DFT results

Formula & Space group & Method & Result \\
\hline
potassium copper phosphide K$_2$CuP & Cmcm & r²SCAN+rVV10 & bulk elastic modulus 28 GPa \\
technetium cobalt germanide Tc$_3$CoGe$_4$ & R3 & DFT-r2SCAN & E$_{form}$ -0.12 eV atom⁻¹ \\